| Formula | Symmetry | Functional | Remark | Energy relative to the R-3m phase [meV atom⁻¹] |
|---|---|---|---|---|
| Ag3Sr | Pmmn, #59 | optB88-vdW | doubtful: it includes the strain energy of another functional's geometry | -5.95 |